First-principles data

When Sr3Fe2GaO9 [P-3m1] is calculated with r²SCAN+U, the bulk modulus K is 153 GPa.
We ran r²SCAN on AlO3Sc [P21/m, #11] and found that its bulk modulus K is 160 GPa. Experimentally, AlO3Sc (orthorhombic perovskite, Pnma) has a bulk modulus of 218 GPa (298 K).
We ran PET-OMAD-S (machine-learned potential) on AgS4VZn [I-4, #82] and found that its bulk modulus K is 30 GPa.
We ran r²SCAN+U on 1:2 ordered perovskite NiO9Sr3Ta2 and found that its bulk modulus K is 164 GPa.